Simulation summary

## Sn3NiBa (I4mm, no. 107)
GGA-PBEsol results
resistivity ρ at 300 K: 19.3 μΩ cm

## Li2Cl2O6 (Pmn21, no. 31)
HSE results
calculated E_gap: 5.10 eV